DFT results

Task: estimate the PET-OMat-S (machine-learned potential) result for Cu3Au-type CrPt3.
Answer: unit cell volume 59.80 Å³, number of atoms in the cell 4 and volume per atom 14.95 Å³